First-principles data

At the r2SCAN + SOC level, electrons in CdCu2GeS4 (I-42m) (remark: The undoped crystal's own electrons and holes change the coefficient by 10 μV/K or more up to 10¹⁸ per cm³ at 900 K, and the second set's often at heavier doping and lower temperature too. Those values hang on the gap, and on giving electrons and holes the same relaxation time. r2SCAN usually makes a gap too narrow. HSE06 gives these bands a gap of 1.60 eV) shows a Seebeck coefficient at 300 K and a carrier concentration of 1e+18 cm⁻³ of -252 uV/K, a Seebeck coefficient at 300 K and a carrier concentration of 1e+19 cm⁻³ of -95 uV/K and a Seebeck coefficient at 300 K and a carrier concentration of 1e+20 cm⁻³ of -29 uV/K.
According to HSE12, ScZr2Al (P4/mmm) has a lowest ω_opt(Γ) (< 0 if imaginary) of 95.97 cm⁻¹.